Simulation summary

a-AlO0.33N0.78 on top of GaN was studied in DFT-r2SCAN (remark: a learned potential made the glass), where its insulator density equals 2.86 g/cm³ and its insulator's optical permittivity equals 3.76.
Within DFT-r2SCAN, a-Sn0.9Al0.1O1.95 on top of GaN (remark: a learned potential made the glass) is found to have an insulator density of 5.776 g/cm³ and an insulator's optical permittivity of 3.879.
amorphous La0.7Sc0.3O1.29N0.14 on GaN was studied in DFT-r2SCAN (remark: a learned potential made the glass), where its insulator density equals 5.449 g/cm³ and its insulator's optical permittivity equals 4.467.
a-BeHfO3 on top of GaN was studied in DFT-r2SCAN (remark: a learned potential made the glass), where its insulator density equals 7.036 g/cm³ and its insulator's optical permittivity equals 3.651.
Within DFT-r2SCAN, a-LaPO4 on top of GaN (remark: a learned potential made the glass) is found to have an insulator density of 4.287 g/cm³ and an insulator's optical permittivity of 3.006.
amorphous Ta0.9Zr0.1O2.45 on 4H-SiC was studied in DFT-r2SCAN (remark: a learned potential made the glass), where its insulator density equals 6.536 g/cm³ and its insulator's optical permittivity equals 3.876.
Within DFT-r2SCAN, a-Y0.6Hf0.4O1.7 on top of 1L MoS2 (remark: a learned potential made the glass; this method failed its lab check) is found to have an insulator density of 6.639 g/cm³ and an insulator's optical permittivity of 3.904.
Within DFT-r2SCAN, a-Zr0.8La0.2O1.16N0.5 on top of 4H-SiC (remark: a learned potential made the glass) is found to have an insulator density of 5.59 g/cm³ and an insulator's optical permittivity of 5.46.